Calculations on monoclinic aluminium molybdate (P21/c) with DFT (PBE) yield a volume of the conventional unit cell of 2158 Å³ and a number of atoms in the cell of 136.
With PET-OMat-S (machine-learned potential), we obtain for cubic AlW3 (Pm-3n) a volume of the conventional unit cell of 125.3 Å³ and a number of formula units Z of 2.